DFT results

compound  symmetry  case  method  remark  result
NiPd3Se8  C2/m, No. 12  -  PBEsol+DMFT  -  electronic heat capacity coefficient γ 12.79 mJ/(mol K²)
CoPt2Ti  P4/mmm, No. 123  -  r2SCAN+DMFT at 600 K with a fixed double counting  -  magnetic ions' share of the states at the poorer edge of the gap by DMFT, taken as 0 if there is no gap or a wide band sets it 0.00 %; electronic heat capacity coefficient by DMFT 12.64 mJ/(mol K²)
GdRu2Si2  I4/mmm, No. 139  -  r²SCAN  -  energy above hull 0.0 meV/atom; cohesive energy 6.13 eV/atom; states at Fermi level 0.46 per eV per atom; unenhanced Sommerfeld coefficient 5.40 mJ/(mol K²); density 8.25 g/cm³
La2RuInC  P4/mmm  -  r²SCAN  -  energy above hull 83 meV/atom; cohesive energy 5.23 eV/atom; states at Fermi level 0.49 per eV per atom; unenhanced Sommerfeld coefficient 5.85 mJ/(mol K²); density 7.23 g/cm³
GaIr2Y6  Immm, No. 71  -  r²SCAN  -  energy above hull 42 meV/atom; cohesive energy 5.31 eV/atom; states at Fermi level 0.67 per eV per atom; unenhanced Sommerfeld coefficient 14.13 mJ/(mol K²); density 7.13 g/cm³; formation energy with spin-orbit coupling -0.656 eV/atom
AuBaSbSr  F-43m, No. 216  -  r²SCAN  -  lowest optical phonon at the zone centre (negative if imaginary) 42.21 cm⁻¹; mean linear thermal expansion coefficient at 300 K 20.66 10⁻⁶/K; mean Grüneisen parameter at 300 K 1.878; heat capacity at constant pressure at 300 K 102.00 J/(mol K); entropy at 298.15 K 214.52 J/(mol K)
Hf0.42Ti0.31Ta0.27O2.135 glass  -  -  r2SCAN+rVV10  a learned potential made the glass  vibrational entropy at 300 K 2.31 k_B per atom; zero-point energy 71.6 meV/atom
CaGe2MnPt  I-4m2, No. 119  -  r²SCAN  -  energy above hull 0.0 meV/atom; cohesive energy 4.45 eV/atom; states at Fermi level 0.31 per eV per atom; unenhanced Sommerfeld coefficient 3.65 mJ/(mol K²); density 7.86 g/cm³; formation energy with spin-orbit coupling -0.694 eV/atom
Hg3CdSe4  I-42m  -  r2SCAN+rVV10  -  energy above hull 22 meV/atom; cohesive energy 2.15 eV/atom; states at Fermi level 0.003 per eV per atom; unenhanced Sommerfeld coefficient 0.064 mJ/(mol K²); density 7.41 g/cm³; formation energy with spin-orbit coupling -0.359 eV/atom
Te6Ti2Zr  P-31m, No. 162  -  PBEsol+DMFT  -  electronic heat capacity coefficient γ 9.774 mJ/(mol K²)
Ni2CuAl  Pmmm  (110) surface, 4.1 Å film  PBEsol+DMFT  -  electronic heat capacity coefficient γ 6.960 mJ/(mol K²)
corundum-type V2O3  R-3c  -  PBEsol+DMFT  -  electronic heat capacity coefficient γ 79.30 mJ/(mol K²)
Ba12P2Sb5  C2/m, No. 12  -  r2SCAN+rVV10  -  energy above hull 101 meV/atom; cohesive energy 3.65 eV/atom; states at Fermi level 0.17 per eV per atom; unenhanced Sommerfeld coefficient 7.8 mJ/(mol K²); density 4.26 g/cm³; formation energy with spin-orbit coupling -1.136 eV/atom
Co3Ga  Immm, No. 71  -  r²SCAN  -  energy above hull 9 meV/atom; cohesive energy 4.34 eV/atom; states at Fermi level 0.60 per eV per atom; unenhanced Sommerfeld coefficient 5.68 mJ/(mol K²); density 8.88 g/cm³
Cr4InNiSe8  F-43m, No. 216  -  r²SCAN  -  isochoric heat capacity (50 K) 92 J/(mol K); isochoric heat capacity (100 K) 213 J/(mol K); isochoric heat capacity (200 K) 302 J/(mol K); isochoric heat capacity (298 K) 328 J/(mol K); isochoric heat capacity (600 K) 343 J/(mol K); isochoric heat capacity (1000 K) 347 J/(mol K)
BBr6Sc4  Pbam, No. 55  -  r2SCAN+rVV10  -  energy above hull 5 meV/atom; cohesive energy 4.57 eV/atom; states at Fermi level 0.32 per eV per atom; unenhanced Sommerfeld coefficient 8.4 mJ/(mol K²); density 3.84 g/cm³